Simulation summary

With GGA-PBE, we obtain for LaFeO$_2$S (space group P4/mmm, No. 123) (remark: another spin order may be lower) a total magnetic moment of 3.21 μB/formula unit.
With LAK, we obtain for MnPtPdNi (space group Pmmm, No. 47) a total magnetic moment per formula unit of 5.32 μB.
With r²SCAN, we obtain for Gd$_2$LuNi$_9$ (space group R3m, No. 160) a magnetic moment per formula unit of 1.96 μB.
With r²SCAN, we obtain for Sc$_3$MnAl$_3$Sn$_2$ (space group P$\bar{6}$2m, No. 189) a net magnetic moment of 0.00 μB/formula unit.
Calculations on C$_5$H$_5$NBrCl (space group P2$_1$/m, No. 11) with r²SCAN+D4 yield a magnetic moment of 0.00 μB per formula unit.
Calculations on Rb2SiTe4 (space group C2/m) with r²SCAN+rVV10 yield a magnetic moment of 0.00 μB/formula unit.
With r²SCAN+D4, we obtain for SiSeS (space group P2$_1$/c, No. 14) a net magnetic moment of 0.00 μB/formula unit.
With r²SCAN, we obtain for TbCuAl (space group P$\bar{6}$2m, No. 189) (remark: 4f moments left out) a total spin moment of 0.00 μB per formula unit.